Simulation summary

1. LaInZnTe3 (Cmcm): DFT (PBEsol) cell volume 766.0 Å³, number of atoms in the cell 24
2. BiNi3O6 (R3): r²SCAN+U cell volume (hexagonal axes) 320.4 Å³, number of atoms in the cell 30, volume per atom 10.68 Å³
3. Ba10N4SeS3 (P1): HSE06 hybrid DFT unit-cell volume 557.4 Å³, number of formula units Z 1
4. BaRh2In (R-3m): PET-OMat-S (machine-learned potential) unit cell volume (hexagonal axes, 12 atoms) 320.7 Å³, volume per atom 26.72 Å³
5. CdZnTe2 (Pna21): r2SCAN meta-GGA volume of the conventional unit cell 507.7 Å³, number of formula units Z 4
6. PuHfBr6 (C2/m): r²SCAN+rVV10 cell volume V (Z = 2) 515.5 Å³
7. tantalum tetratelluride (TaTe4) (P4/mcc): r²SCAN+rVV10 unit cell volume 294.4 Å³, number of atoms in the cell 10, volume per atom 29.44 Å³
8. Na2NiGe2O6 (Fdd2): PBE+U cell volume (88 atoms) 1235 Å³
9. Ta2AgCu3 (P3m1): optB86b-vdW conventional cell volume 90.48 Å³, number of formula units Z 1
10. Cu7MgGe8O24 (P2/m): r2SCAN meta-GGA unit cell volume 487.2 Å³, number of formula units Z 1
11. RbTl2ClBr2 (Cm): DFT (PBEsol) unit cell volume 847.5 Å³, number of atoms in the cell 24
12. Fe5Ga2B2 (Cmce): r2SCAN meta-GGA cell volume (36 atoms) 390.2 Å³, volume per atom 10.84 Å³